crystal; space group; theory; states at Fermi level with spin-orbit coupling [per eV per atom]
TiTa2Au; P4mm, no. 99; r²SCAN; 0.91
AgZnBi; C2/m, no. 12; r2SCAN+rVV10; 0.28